Computed values

compound  space group  method  result
TaRuRhAl  P4mm  r²SCAN  cell volume V (4 atoms) 58.10 Å³
Y2ScInN4  C2/m  GGA-PBEsol  unit-cell volume 209.3 Å³; number of formula units Z 2; volume per atom 13.08 Å³